{"compound": "TiPdGe", "space_group": "Pnma, no. 62", "system": "+0.5% uniaxial strain parallel to [001]", "method": "DFT (PBEsol)", "strain energy E_s [meV/atom]": 0.258, "uniaxial stress σ (positive in tension) [GPa]": 1.117}
{"compound": "BeLi2F4", "space_group": "I-42m, no. 121", "method": "HSE06 hybrid DFT", "calculated bandgap [eV]": 10.4}
{"compound": "tin sesquiselenide", "space_group": "Pnma, no. 62", "method": "r2SCAN+rVV10", "average electron effective mass [m_e]": 0.60}
{"compound": "K2PrZr(PO4)3", "space_group": "P213, no. 198", "method": "r2SCAN meta-GGA", "conduction-band density-of-states effective mass [m_e]": 13, "300 K effective density of conduction-band states N_C [per cm³]": 1.2e+21, "energy of the next conduction band above the lowest one [eV]": 0.00, "hole mass [m_e]": 27, "hole DOS effective mass [m_e]": 20, "300 K effective density of valence-band states N_V [per cm³]": 2.2e+21}
{"compound": "alpha-Li2MnSnS4", "system": "temp. 300 K", "method": "r2SCAN meta-GGA", "50% thermal conductivity accumulation frequency [cm⁻¹]": 40, "90% thermal conductivity accumulation frequency [cm⁻¹]": 84}
{"compound": "Mg3Pd2Ga4", "space_group": "C2/m, no. 12", "method": "r2SCAN meta-GGA", "resistivity–mean free path product along the worst axis [×10⁻¹⁶ Ω m²]": 16.0}
{"compound": "C11H8N2", "space_group": "Cc", "method": "r2SCAN+rVV10", "average electron effective mass [m_e]": 6.60}
{"compound": "Sr3Fe2IrO9", "space_group": "C2/m, no. 12", "method": "r2SCAN+U shifted to the HSE06 gap", "calculated absorption edge offset above E_g [eV]": 0.01, "threshold energy for direct absorption of 10 per micrometer [eV]": 1.87, "α_direct at λ = 589 nm [per μm]": 28, "ideal solar conversion efficiency of a 0.5 micron thick PV cell without phonon-assisted absorption [%]": 30.7}